Simulation summary

Within MACE-MPA-0+D3(BJ) (machine-learned potential), Pb2Nd2ZnW2O12 in #148 is found to have a cell volume V (hexagonal axes) of 751.8 Å³ and a number of atoms in the cell of 57.

Within DFT (LDA), Sn3GeTe4 in R3m is found to have a cell volume V (hexagonal axes, 24 atoms) of 700.0 Å³.

Within BLYP, AgGa5S4Se4 in #111 is found to have a cell volume V (14 atoms) of 370.2 Å³ and a volume per atom of 26.44 Å³.

Within PBEsol+D3(BJ), GaPSiS in #156 is found to have a cell volume V of 79.43 Å³ and a number of formula units Z of 1.

Ga4Se3S in #8 was studied in r2SCAN+D3(BJ), where its cell volume V equals 380.5 Å³, its number of formula units Z equals 2 and its volume per atom equals 23.78 Å³.

WGeV in #107 was studied in DFT-PBE, where its cell volume V (6 atoms) equals 88.40 Å³.

InAl2P3 in #119 was studied in GFN1-xTB (tight binding), where its cell volume V (12 atoms) equals 277.0 Å³.

ErHfZnSi2 in Pmm2 was studied in DFT-r2SCAN, where its cell volume V equals 359.8 Å³ and its number of atoms in the cell equals 20.

Within r2SCAN+rVV10, Hf5Nb2Te4 in #107 is found to have a cell volume V of 525.1 Å³ and a number of atoms in the cell of 22.

Within DFT-r2SCAN, Zr7Ni4As8 in #6 is found to have a cell volume V (19 atoms) of 345.6 Å³.

Within DFT-r2SCAN, La3Zn4Sn4 in C2/m is found to have a cell volume V (Z = 2) of 550.0 Å³ and a volume per atom of 25.00 Å³.

Ca4InGa2 in #166 was studied in DFT-r2SCAN, where its cell volume V (hexagonal axes, 21 atoms) equals 603.3 Å³ and its volume per atom equals 28.73 Å³.

PrBi2O4Cl in #123 was studied in MACE-MPA-0 (machine-learned potential), where its cell volume V equals 145.9 Å³ and its number of atoms in the cell equals 8.

Within PET-OMAD-S (machine-learned potential), Lu5ScAl2N in I4mm is found to have a cell volume V (18 atoms) of 382.3 Å³.

Rb2AuBr in #225 was studied in HSEsol, where its cell volume V (16 atoms) equals 548.6 Å³.

HfSnO4 in #166 was studied in DFT-PBEsol, where its cell volume V (hexagonal axes, 36 atoms) equals 388.0 Å³.

Within DFT (LDA), Cu4Ni2Sn3Sb3 in R32 is found to have a cell volume V (hexagonal axes) of 631.3 Å³ and a number of formula units Z of 3.

Within DFT-r2SCAN, Sr3Nb2CS4 in #10 is found to have a cell volume V (80 atoms) of 1814 Å³.

Within DFT-HSE06, rock-salt BaO in Fm-3m is found to have a cell volume V (Z = 4) of 169.0 Å³ and a volume per atom of 21.12 Å³.

Within GFN1-xTB (tight binding), Ga5AlP6 in #156 is found to have a cell volume V of 268.1 Å³ and a number of atoms in the cell of 12.

Within AM05, Sc2Co3Ir3B4 in Cmmm is found to have a cell volume V of 274.6 Å³ and a number of formula units Z of 2.

Cu2CdZrTe4 in P-42m was studied in DFT-r2SCAN, where its cell volume V equals 242.4 Å³ and its number of formula units Z equals 1.

Within DFT-r2SCAN, farringtonite Mg3(PO4)2 in P21/c is found to have a cell volume V of 315.1 Å³ and a number of atoms in the cell of 26.

Within DFT-r2SCAN, Ba2Cu3AuAs4 in P-4m2 is found to have a cell volume V of 207.2 Å³ and a number of atoms in the cell of 10.

Within DFT-PBE, RePdAgIn in #216 is found to have a cell volume V of 277.0 Å³ and a number of atoms in the cell of 16.

Re2SiGe in #4 was studied in DFT-PBEsol, where its cell volume V equals 112.4 Å³ and its number of atoms in the cell equals 8.

RbBiS2 in #166 was studied in DFT-r2SCAN, where its cell volume V (hexagonal axes, 12 atoms) equals 346.0 Å³.

Within rev-vdW-DF2, Ge2As2Te5 in P-3m1 is found to have a cell volume V (Z = 1) of 255.6 Å³.

CaGd3Se4 in #65 was studied in DFT-HSE06 (remark: not the ground state), where its cell volume V (16 atoms) equals 397.1 Å³ and its volume per atom equals 24.82 Å³.

Within DFT-PBE, ScYAl2N4 in P3m1 is found to have a cell volume V of 107.6 Å³, a number of atoms in the cell of 8 and a volume per atom of 13.44 Å³.

Within PET-OMat-S (machine-learned potential), MnScAlS2Se2 in #1 is found to have a cell volume V of 182.3 Å³ and a number of atoms in the cell of 7.

Fe3B2 in P4/mbm was studied in DFT-r2SCAN, where its cell volume V (Z = 2) equals 88.40 Å³.